DFT results

formula & space group & system & method & remark & result \\
\hline
Rb2AuSbS4 & Pbcm & - & r2SCAN+rVV10 & - & E above hull 10 meV/atom; E$_{coh}$ 3.35 eV/atom; theoretical density 4.27 g/cm3; heat of formation with spin-orbit effects included -0.768 eV/atom \\
O10 P2 Tl2 U1 & P-1, No. 2 & - & r2SCAN & - & mean atomic volume 14.8 Å^3/atom \\
Sc4C2S & Cmcm & - & r2SCAN & - & worst-axis resistivity scaling figure of merit ρ$_0$ × λ 64.7 ×10⁻¹⁶ Ω m² \\
Rh1 Sb1 Sc1 & Pnma, No. 62 & - & r2SCAN & - & average interband ε₂ between 800 and 2500 nm 21 \\
Sr8AsP3I4 & R-3m & - & r2SCAN+rVV10 & - & E above hull 1 meV/atom; E$_{coh}$ 3.88 eV/atom; theoretical density 4.15 g/cm3; heat of formation with spin-orbit effects included -1.680 eV/atom \\
Ga1 In2 Sn1 & Fm-3m, No. 225 & - & r2SCAN & - & In 5s projected DOS at the Fermi level (states/eV per In atom) 0.12; In 5p projected DOS at the Fermi level (states/eV per In atom) 0.26; Ga 4s projected DOS at the Fermi level (states/eV per Ga atom) 0.067; Ga 4p projected DOS at the Fermi level (states/eV per Ga atom) 0.43; Sn 5s projected DOS at the Fermi level (states/eV per Sn atom) 0.081; Sn 5p projected DOS at the Fermi level (states/eV per Sn atom) 0.33 \\
B2 ErAu & - & - & r2SCAN & metallic, and in good metals electrons carry most of the heat & Pugh's ratio B/G 2.76; longitudinal wave velocity 3.34 km s⁻¹; transverse speed of sound 1.65 km s⁻¹; average sound velocity 1.85 km s⁻¹; Θ$_D$ 196 K; κ$_{ph}$,min 0.47 W/m·K \\
Ac1 Cr1 Mo1 O6 & P312, No. 149 & - & r2SCAN+U & - & conduction-band effective mass 2.50 m0 \\
In3 N2 Y9 & P-3m1, No. 164 & - & r2SCAN & - & calculated energy gap 0.00 eV \\
PbIF & P4/nmm & - & r2SCAN + spin-orbit coupling & - & r2SCAN band gap with spin-orbit coupling 1.81 eV \\
Cl1 O3 Ti1 Tm1 & C2/m, No. 12 & - & r2SCAN & - & main component V$_{zz}$ of the EFG tensor at Ti -2.91 ×10²¹ V/m²; quadrupole asymmetry parameter for titanium 0.85; Ti quadrupolar coupling magnitude 17.4 MHz; max. NQR freq. (Ti) 3.43 MHz; main component V$_{zz}$ of the EFG tensor at Cl 1.11 ×10²¹ V/m²; quadrupole asymmetry parameter for chlorine 0.19 \\
A15 Mo$_3$Ge & - & (221) slab & r2SCAN & - & work function φ 4.18 eV \\
In2 Se3 Zr1 & P2$_1$/m, No. 11 & - & r2SCAN+rVV10 & - & mean atomic volume 27.1 Å^3/atom \\
Rb3Ce3ZrSe8 & R-3m & - & r2SCAN+rVV10 & - & mean atomic volume 33.7 Å^3/atom \\
La on BAs(110) & - & - & r2SCAN with HSE06 band edges & this method failed a lab check: a barrier's change between two contacts on one III–V crystal; this method failed a lab check: a barrier's change between two nitrides or other such compounds on Si or Ge & n-type Schottky barrier 1.44 eV; p-type Schottky barrier 0.322 eV \\
DyTl3 & Pm-3m & - & r2SCAN & - & imaginary part of the dielectric constant due to interband transitions at 3 eV 10; imaginary part of the dielectric constant due to interband transitions at 5 eV 5.9 \\
Cu2ZnPbSe4 & I-42m & - & r2SCAN & - & lowest zone-center optical phonon frequency (negative if imaginary) 55.91 1/cm \\
Co3 Hf4 Rh1 & R-3m, No. 166 & - & r2SCAN & - & Hf 5d projected DOS at the Fermi level (states/eV per Hf atom) 0.51; Co 3d projected DOS at the Fermi level (states/eV per Co atom) 0.15; Rh 4d projected DOS at the Fermi level (states/eV per Rh atom) 0.13 \\
Pt3 Rh2 Se10 & P-3m1, No. 164 & - & r2SCAN+rVV10 & - & imaginary part of the dielectric constant due to interband transitions at 0.5 eV 76; imaginary part of the dielectric constant due to interband transitions at 0.75 eV 32; imaginary part of the dielectric constant due to interband transitions at 1 eV 29; imaginary part of the dielectric constant due to interband transitions at 1.25 eV 20; imaginary part of the dielectric constant due to interband transitions at 1.5 eV 24; imaginary part of the dielectric constant due to interband transitions at 2 eV 21 \\
Bi6SnSe10 & R-3m & 119Sn Mössbauer spectrum & r2SCAN+rVV10 & - & isomer shift at Sn nuclei (CaSnO$_3$ or SnO$_2$ standard) 3.74 mm/s; electric quadrupole splitting at the tin nucleus 0.01 mm/s; main component V$_{zz}$ of the EFG tensor at Sn -0.113 ×10²¹ V/m²; quadrupole asymmetry parameter for tin 0.00 \\
O10 Sn1 Ti4 & P1, No. 1 & spin polarisation off & r2SCAN & - & theoretical density 4.82 g/cm3; E$_{coh}$ 6.37 eV/atom \\
Pb1 Ru2 Sn3 & Fmm2, No. 42 & - & r2SCAN & - & theoretical density 10.53 g/cm3; mean nearest-neighbour (NN) spacing 2.797 angstrom; a-axis length 5.816 angstrom; lattice parameter b 9.188 angstrom; lattice parameter c 9.039 angstrom; avg. NN distance at the Ru site (10 neighbors) 2.834 angstrom \\
Ag9GaS6 & P1 & - & HSE06 & - & calculated energy gap 0.89 eV \\
Mo5Ge3C & P63/mcm & Re substituting for Mo (8-fold site), 1 in 20 & PBEsol & - & substitution energy 0.71 eV \\